Calculated properties

Calculations on MgGeB₂O₆ (R3̄, rhombohedral) with r²SCAN yield a rms displacement along one axis at 298 K (Mg) of 0.070 Å, a rms displacement along one axis at 298 K (Ge) of 0.052 Å, a rms displacement along one axis at 298 K (B) of 0.062 Å and a rms displacement along one axis at 298 K (O) of 0.065 Å.
Calculations on Sn₄InSr (F4̄3m, cubic) with r²SCAN yield a nearest neighbours (Sn–Sn) of 3.13 Å, a nearest neighbours (Sr–Sn) of 3.69 Å and a nearest neighbours (In–Sn) of 3.70 Å.
With r²SCAN+rVV10, we obtain for Rb4LaNp3S8 (R-3m) a site moments (Np) of 3.67 μB.
With r²SCAN, we obtain for Ga₂Ni₄TiSc (P6̄m2, hexagonal) a formation energy of -0.54 eV per atom.
With r²SCAN, we obtain for PtNi₂Mo (Pnma, orthorhombic) a unscreened plasma energy of free electrons of 3.52 eV, a least unscreened plasma energy over polarisations of 2.15 eV, a sunlight absorbed by an opaque piece of 35 %, a daylight through a 10 nm film of 8 %, a width of hyperbolic range of 0.00 eV and a mean interband ε2 from 800 to 2500 nm of 48.
Calculations on a (011̄5)-oriented Mo₂BaK₂O₈ surface (R3m, rhombohedral) with r²SCAN+rVV10 yield a surface energy of 0.55 J/m².
With r²SCAN+U and HSE06, we obtain for SrZnNi(PO4)2 (P-1) a highest polar longitudinal frequency of 1182 cm-1.
Calculations on a V_Be center in chalcopyrite SnBeAs₂ (in the growth that favours it most) with r²SCAN with HSE06 band edges yield a formation energy with Fermi level in mid gap of 1.40 eV.
Calculations on Zn₃Rb₂GeP₄ (C222, orthorhombic) with r²SCAN with spin–orbit coupling yield a valence spin splitting of 0.00 meV and a conduction spin splitting of 0.00 meV.
With HSE06 with spin–orbit coupling, we obtain for electron carriers in disodium cyanamide (C2/m, monoclinic) a Seebeck coefficient at 600 K (doping 1e+18 per cm³) of -538 μV/K, a Seebeck coefficient at 600 K (doping 1e+19 per cm³) of -341 μV/K, a Seebeck coefficient at 600 K (doping 1e+20 per cm³) of -158 μV/K and a Seebeck coefficient at 600 K (doping 1e+21 per cm³) of -43 μV/K.
With HSE06, we obtain for YLaSi₂O₇ (C2/c, monoclinic) (C2 order with 33% unlike pairs) a volume of 13.8 Å³ per atom.
With r²SCAN+rVV10, we obtain for C₆H₁₅NO₄ (P3̄, trigonal) an electron effective mass of 1.60 electron masses.
With r²SCAN+rVV10, we obtain for ordered BaSe₀.₈S₀.₂ (Immm, orthorhombic) (at 600 K) a lattice thermal conductivity of 2.7 W/(m K), an isotopically pure lattice thermal conductivity of 2.7 W/(m K), a lattice thermal conductivity in 100 nm grains of 2.0 W/(m K), a lattice thermal diffusivity of 2.3 mm²/s, an isochoric heat capacity of 1.16 MJ/(m³ K) and a heat capacity weighted anharmonic linewidth percent of frequency of 3.7.
Calculations on electron carriers in CdAg₂SiTeSe₃ (Cm, monoclinic) with r²SCAN with spin–orbit coupling (remark: The undoped crystal's own electrons and holes change the coefficient by 10 μV/K or more up to 10¹⁸ per cm³ at 900 K, and the second set's often at heavier doping and lower temperature too. Those values hang on the gap, and on giving electrons and holes the same relaxation time. r2SCAN usually makes a gap too narrow. HSE06 gives these bands a gap of 1.20 eV) yield a highest power factor over relaxation time (with a coefficient of at least 100 microvolt per K, 900 K) of 6.9 ×10¹⁰ W/(m K² s).
Calculations on a Zn_Mg center in ordered Mg₀.₅Zn₀.₅S (P4̄m2, tetragonal) (in the growth that favours it most) with r²SCAN with HSE06 band edges yield a formation energy with Fermi level at valence band top (charge +2) of 0.43 eV and a formation energy with Fermi level at valence band top (charge 0) of -0.05 eV.
With HSE06, we obtain for interstitial Au in HfO2 (Pca21) (remark: further charges may be stable) a transition level above valence band (+4/+3) of 0.23 eV, a transition level below conduction band (+4/+3) of 5.85 eV, a transition level above valence band (+3/+2) of 1.65 eV, a transition level below conduction band (+3/+2) of 4.43 eV, a transition level above valence band (+2/+1) of 1.67 eV and a transition level below conduction band (+2/+1) of 4.42 eV.